hexagonal LiO, +1.5% (11-20) biaxial strain | GGA-PBEsol | strain along the (11-20) plane normal: -0.631 %
δ-AuSn, +0.8% (11-20) biaxial strain | GGA-PBEsol | strain along the (11-20) plane normal: -1.045 %